First-principles data

DFT-r2SCAN run on NiFe7 (Im-3m) finished: magnetic moment per formula unit = 19.65 μB
DFT-r2SCAN run on BiCaNa (Pnma) finished: magnetic moment per formula unit = 0.00 μB
DFT-r2SCAN run on PdRh3Mn3Hf (R-3m) finished: magnetic moment per formula unit = 13.95 μB
DFT-r2SCAN run on Pd3Ti2 (Cmcm) finished: magnetic moment per formula unit = 0.00 μB
DFT-PBE run on MoWCo2O8 (P2) (remark: another spin order may be lower) finished: magnetic moment per formula unit = 6.0 μB
DFT-PBE run on Ta2WOs5B2 (P4/mbm) finished: magnetic moment per formula unit = 0.00 μB
DFT-r2SCAN run on Sn2Ga4PtCs (P4/mmm) finished: magnetic moment per formula unit = 0.00 μB
r²SCAN+rVV10 run on AcN (Fm-3m) finished: magnetic moment per formula unit = 0.00 μB
DFT-r2SCAN run on NiRbO2 (Cmce) finished: magnetic moment per formula unit = 0.00 μB
DFT (LDA) run on InCu3 (Cmcm) finished: magnetic moment per formula unit = 0.00 μB
DFT-r2SCAN run on anticotunnite Mg2Si finished: magnetic moment per formula unit = 0.00 μB
HSEsol run on GaLaTe2 (P2_1/m) finished: magnetic moment per formula unit = 0.00 μB
DFT-PBE run on ThAgRbTe3 (Cmcm) finished: magnetic moment per formula unit = 0.00 μB
DFT-PBEsol run on Re2SSeTe2 (P3m1) (remark: doubtful) finished: magnetic moment per formula unit = 0.00 μB
r²SCAN+D4 run on hexagonal GeSb2Te4 (R-3m) finished: magnetic moment per formula unit = 0.00 μB
DFT-r2SCAN run on Pd2CaGe2 (I4/mmm) finished: magnetic moment per formula unit = 0.00 μB